Crystal; Symmetry; Method; Result
TlTeS; P1; DFT (PBEsol); "volume of the unit cell 169.4 Å³; number of atoms in the cell 6; volume per atom 28.23 Å³"
AlTlAgCuS4; I-4; DFT (PBEsol); "volume of the unit cell 339.1 Å³; number of formula units Z 2"
Cu3Au-type Cu3Pt; -; MEAM (force field); "volume of the unit cell 50.87 Å³; number of formula units Z 1; volume per atom 12.72 Å³"
GaLiGe; P6_3mc; DFT (PBE); "volume of the unit cell 106.3 Å³; number of formula units Z 2"
NiCoTa; Cmcm; hybrid DFT (HSE06); "volume of the unit cell 151.8 Å³; number of formula units Z 4; volume per atom 12.65 Å³"
HgCdSSe; Pmm2; DFT (r2SCAN); "volume of the unit cell 110.0 Å³; number of atoms in the cell 4"
β-ferric oxide; -; r²SCAN+U; "volume of the unit cell 836.0 Å³; number of formula units Z 16; volume per atom 10.45 Å³"
MgTi2; Cmcm; r²SCAN+SOC; volume of the unit cell (Z = 4) 221.0 Å³
Au3Nd3Sb4; I-43d; r²SCAN+rVV10; "volume of the unit cell 1008 Å³; number of formula units Z 4"
palladium disulfide; Pbca; PET-OMAD-S (machine-learned potential); "volume of the unit cell (12 atoms) 223.4 Å³; volume per atom 18.61 Å³"
Ga5BP6; P3m1; GFN1-xTB (tight binding); volume of the unit cell (Z = 1) 249.7 Å³
SnMnS2; C2/m; PET-OMat-S (machine-learned potential); "volume of the unit cell 167.3 Å³; number of atoms in the cell 8"
PtCo3; P-6m2; DFT (PBEsol); "volume of the unit cell 47.41 Å³; number of formula units Z 1"
copper indium sulfide; Pna2_1; hybrid DFT (HSE06); "volume of the unit cell 344.8 Å³; number of atoms in the cell 16"
Sr4CaF10; I4/m; DFT (r2SCAN); "volume of the unit cell 468.6 Å³; number of formula units Z 2"
CuNiY; Pmma; DFT (PBEsol); volume of the unit cell (Z = 2) 103.2 Å³
Cd7Mg24TlPS31; R3m; r²SCANh; "volume of the unit cell (hexagonal axes) 4489 Å³; number of atoms in the cell 192"
potassium dichloroargentate; R-3m; DFT (r2SCAN); "volume of the unit cell (hexagonal axes) 438.9 Å³; number of formula units Z 3"
Al3PtIr2; P4/mmm; PET-OMat-S (machine-learned potential); "volume of the unit cell (Z = 1) 84.56 Å³; volume per atom 14.09 Å³"
In2Ga5N6Sb; R3m; DFT (PBEsol); "volume of the unit cell (hexagonal axes) 608.8 Å³; number of formula units Z 3"
Be2TiO4; P21212; DFT (r2SCAN); "volume of the unit cell 122.6 Å³; number of formula units Z 2"
NiTi; P4/mmm; MEAM (force field); volume of the unit cell (Z = 1) 26.93 Å³
costibite cobalt antimony sulfide; Pmn2_1; PET-OMat-S (machine-learned potential); "volume of the unit cell 103.2 Å³; number of formula units Z 2; volume per atom 17.20 Å³"
Al3GaP2As2; P-4m2; DFT (PBEsol); "volume of the unit cell 172.6 Å³; number of atoms in the cell 8"